Calculated properties

RPBE predicts that CuSr (0001) (P6_3/mmc, hexagonal) has an adsorption energy of N by RPBE of 0.01 eV.
r2SCAN meta-GGA gives PtRhTe2 (Amm2) a reflectance (450 nm) of 51 %, a reflectance (550 nm) of 53 %, a reflectance (633 nm) of 54 % and a reflectance (650 nm) of 54 %.